[r²SCAN] TiMnRuSb (F-43m): static relative permittivity = 57.3
[r2SCAN and r2SCAN+rVV10] K3SiTe3 (C2/m): static relative permittivity = 7.9
[r2SCAN+U and HSE06] Nd₂CoPtO₆ (P2₁/c, No. 14): static relative permittivity = 15.2
[GGA-PBEsol] lithium niobate-type MgTiO₃, +2% strain applied along the [112̄0] axis: static relative permittivity = 24.4 [expt.: unstrained MgTiO3 (R-3): static permittivity = 17 (ceramic, at 5 GHz)]